First-principles data

a-Ge0.28As0.22Te0.14Se0.36 was studied in r²SCAN with HSE06's shift (remark: a learned potential made the glass), where its n(1550 nm) equals 3.244. Within r²SCAN with HSE06's shift, amorphous Ge8Se92 (remark: a learned potential made the glass) is found to have a n(1550 nm) of 2.578.